ordered GeS₀.₈Te₀.₂ in #166 | HISS (remark: doubtful) | effective mass of electrons: 0.15 m_e
InAgS in #166 | PET-OMat-S (machine-learned potential) | elastic constant C44: 7.07 GPa | Poisson's ratio (Hill): 0.376 | aggregate compressional wave velocity V_P: 2.838 km s⁻¹ | polycrystalline shear wave velocity: 1.266 km s⁻¹ | elastic Debye temperature θ_D: 143.9 K
BiCuS2 in Pnma | r2SCAN + spin-orbit coupling (remark: The undoped crystal's own electrons and holes change the coefficient by 10 μV/K or more up to 10¹⁹ per cm³ at 600 K and up to 10²⁰ at 900 K, and the second set's often at heavier doping and lower temperature too. Those values, of which some even have their sign reversed, hang on the gap, and on giving electrons and holes the same relaxation time. r2SCAN usually makes a gap too narrow) | a-axis Seebeck coefficient α_a (undoped, T = 300 K): -625 uV/K | a-axis Seebeck coefficient α_a (undoped, T = 600 K): -395 uV/K | a-axis Seebeck coefficient α_a (undoped, T = 900 K): -297 uV/K | Seebeck coefficient S_b of the undoped material at 300 K: -391 uV/K | Seebeck coefficient S_b of the undoped material at 600 K: -56 uV/K | Seebeck coefficient S_b of the undoped material at 900 K: 33 uV/K
hexagonal silver cobalt oxide (10-10)/orthorhombic ruthenium diarsenide (010) interface, fit 2 | r2SCAN+rVV10 | work of separation W_sep: 0.714 J m-2 | closest atomic contact across the interface: 1.90 Å | interface dipole: -0.299 eV
cubic cadmium sulfide (100)/cubic copper(I) iodide (100) heterojunction, fit 2 | r2SCAN+rVV10 with HSE06 band edges (remark: not checked against measurements) | ΔE_v (CdS relative to CuI): -1.56 eV | ΔE_c (CdS relative to CuI): -2.00 eV
MgCrP₄O₁₂ in #15 | r2SCAN+U | nearest-neighbour bond length d(P–O): 1.47 Å | nearest-neighbour bond length d(Mg–O): 1.98 Å | nearest-neighbour bond length d(Cr–O): 2.03 Å
Ag2As2Se5 in C2/m | r2SCAN+rVV10 | elastic modulus c44: 15.5 GPa | elastic modulus c55: 6.3 GPa | elastic modulus c66: 14.6 GPa | elastic modulus c15: -4.8 GPa | elastic modulus c25: -3.3 GPa | elastic modulus c35: -3.8 GPa
Au2CuZn4 in R-3m | hybrid DFT (HSE06) | density of states N(E) averaged over approximately E_F ± 0.2 eV: 0.245 states/eV per atom
La₄Ti₉Si₄O₃₀ in #12 | r2SCAN+U | formation energy per atom: -3.4 eV per atom
Y₂In₂AlSn₃ in #47 | DFT (r2SCAN) | interband part of Im ε(ω) at a photon energy of 3 eV: 12 | interband part of Im ε(ω) at a photon energy of 5 eV: 6.8
Nb₃W₅ in #229 | PET-OMAD-S (machine-learned potential) | volume: 16 Å³ per atom
CaLa5N6 in C2/m, neutral La vacancy, site 4h at 0 0.16 0.5, La-rich | DFT (r2SCAN) | energy of formation with atoms fixed at their unrelaxed positions: 9.11 eV
Ti₆Ge₅ in #72, at 300 kelvin | DFT (r2SCAN) | median mean free path of heat-carrying phonons: 35 nm | median speed of heat-carrying phonons: 3.4 km s⁻¹ | median relaxation time τ of the heat carriers: 11 ps
YAgSe₂ in #113 | DFT (r2SCAN) | largest thickness-shear coupling k²: 0.8 % | largest effective e_31 of a substrate-clamped film: 0.45 C/m² | maximum piezoelectric energy-harvesting figure of merit (FOM): 1.4 GPa
VFeZn₂ in #139 | DFT (r2SCAN) | mean V Bader volume: 11.4 Å³ | mean Fe Bader volume: 13.4 Å³ | mean Zn Bader volume: 14.0 Å³
C₁₀H₈N₂Se in #2 | r2SCAN+rVV10 | mean C Bader volume: 10.5 Å³ | mean H Bader volume: 6.1 Å³ | mean N Bader volume: 16.0 Å³ | mean Se Bader volume: 29.0 Å³
tetragonal tungsten disilicide (101)/titanium disilicide (010) [Fddd] interface | r2SCAN+rVV10 | work of separation W_sep: 2.78 J m-2 | closest atomic contact across the interface: 2.28 Å | contact potential difference Φ(WSi₂) − Φ(TiSi₂): 0.80 eV
YZn₆Sb in #123 | optPBE-vdW | density of states N(E) averaged over approximately E_F ± 0.2 eV: 0.457 states/eV per atom
orthorhombic La₃TaO₇(110)/rhombohedral potassium lutetium sulfide (0001) heterojunction | r2SCAN+rVV10 with HSE06 band edges | ΔE_v (La₃TaO₇ relative to KLuS₂): -0.127 eV | ΔE_c (La₃TaO₇ relative to KLuS₂): 1.52 eV
Tl₂FePuO₈ in #2 | DFT (r2SCAN) | electron mass 18° off the [1−1−1] direction: 0.33 m_e | electron mass 9° off the [01−1] direction: 0.48 m_e | electron mass 20° off the [110] direction: 1.8 m_e
CuP15 in P-1 | r2SCAN+rVV10 | elastic modulus c45: 4.3 GPa | elastic modulus c46: -3.7 GPa | elastic modulus c56: 1.1 GPa
Ag₅GeO₄ in #14 | DFT (r2SCAN) | net magnetic moment μ: 0.0 Bohr magnetons per atom
Ge₅C in #4, +4.5% [010] uniaxial strain | MS-B86bl | density of states N(E) averaged over approximately E_F ± 0.4 eV: 0.200 states/eV per atom
CaLa₂Rh₄Sb₃ in #115, Mössbauer hyperfine parameters of 121Sb | DFT (r2SCAN) | average isomer shift relative to InSb: 2.18 mm/s